When orthorhombic ZnGeN2 (Pna21) is calculated with AM05, the volume of the unit cell is 181.0 Å³, the number of atoms in the cell is 16 and the volume per atom is 11.31 Å³. When Ga2MgSe4 (R3m) is calculated with optB88-vdW, the volume of the unit cell (hexagonal axes) is 1012 Å³ and the number of atoms in the cell is 42. When MnNbP2 (P-3m1) is calculated with DFT (PBE), the volume of the unit cell is 57.77 Å³ and the number of formula units Z is 1. We ran rVV10 on 1T-SnS2 and found that its volume of the unit cell (3 atoms) is 70.76 Å³ and its volume per atom is 23.59 Å³. When Zn4Au5Ge (P4/mmm) is calculated with DFT (PBEsol), the volume of the unit cell is 158.1 Å³ and the number of atoms in the cell is 10. When PdHf (P4/nmm) is calculated with DFT (PBEsol), the volume of the unit cell is 70.89 Å³ and the number of formula units Z is 2. When Pb3Ca (Pm-3m) is calculated with DFT (PBEsol), the volume of the unit cell is 115.1 Å³, the number of formula units Z is 1 and the volume per atom is 28.77 Å³. We ran r2SCAN meta-GGA on FePt7O16 (P-1) and found that its volume of the unit cell is 257.0 Å³, its number of formula units Z is 1 and its volume per atom is 10.71 Å³. We ran MACE-MPA-0 (machine-learned potential) on CsCl-type LiAu (Pm-3m) and found that its volume of the unit cell is 30.77 Å³, its number of atoms in the cell is 2 and its volume per atom is 15.38 Å³. When Al2ScGaO6 (R3) is calculated with PET-MAD-S 1.6 (machine-learned potential), the volume of the unit cell (hexagonal axes) is 283.9 Å³ and the number of atoms in the cell is 30. We ran DFT (PBEsol) on gray antimony (Sb) and found that its volume of the unit cell (hexagonal axes) is 179.0 Å³ and its number of atoms in the cell is 6. When Mo3AsP2 (R32) is calculated with MS0, the volume of the unit cell (hexagonal axes) is 267.0 Å³, the number of formula units Z is 3 and the volume per atom is 14.83 Å³. We ran DFT (PBE) on Sn2CuAu (Pnnm) and found that its volume of the unit cell is 172.8 Å³, its number of atoms in the cell is 8 and its volume per atom is 21.60 Å³. We ran DFT (PBEsol) on SnBaK2I6 (R3) and found that its volume of the unit cell (hexagonal axes) is 1417 Å³ and its number of formula units Z is 3. When GaCa3N3 (P4/mmm) is calculated with HSEsol, the volume of the unit cell (7 atoms) is 111.7 Å³. We ran DFT (PBEsol) on Rb3ClBr2 (P-3m1) and found that its volume of the unit cell is 230.1 Å³ and its number of atoms in the cell is 6.